Au2Bi (Fd-3m) was studied in DFT-PBE, where its unit-cell volume (Z = 8) equals 526.5 Å³.

Within DFT-PBEsol, Sr2Li3AgAl2Se8 (P2) is found to have a unit-cell volume of 375.1 Å³ and a number of formula units Z of 1.

HfSeTe (P3m1) was studied in rev-vdW-DF2, where its unit-cell volume equals 82.20 Å³ and its number of formula units Z equals 1.

MnFe5B3 (Cmcm) was studied in DFT-r2SCAN, where its unit-cell volume equals 339.1 Å³ and its number of formula units Z equals 4.

Within r²SCAN+rVV10, Lu2YBiO6 (R3) is found to have a unit-cell volume (hexagonal axes, Z = 3) of 429.0 Å³ and a volume per atom of 14.30 Å³.

ScIn2S4 (Imma) was studied in DFT-r2SCAN, where its unit-cell volume equals 653.5 Å³ and its number of formula units Z equals 4.

Ti6CuSe2 (P-62m) was studied in DFT-PBEsol, where its unit-cell volume (9 atoms) equals 137.9 Å³.

WRu2Zn (Fm-3m) was studied in AM05, where its unit-cell volume (Z = 4) equals 219.4 Å³.

Within r²SCAN+rVV10, CaSnAs (P4/nmm) is found to have a unit-cell volume (6 atoms) of 160.4 Å³ and a volume per atom of 26.73 Å³.

Rb3Hg2NiF9 (P-3m1) was studied in r²SCAN+U, where its unit-cell volume (Z = 1) equals 250.4 Å³.

NiMn(BO3)2 (R-3) was studied in r²SCAN+U, where its unit-cell volume (hexagonal axes) equals 256.8 Å³ and its number of atoms in the cell equals 30.

LaBiO2Te (I4mm) was studied in SCAN+rVV10, where its unit-cell volume (10 atoms) equals 210.3 Å³.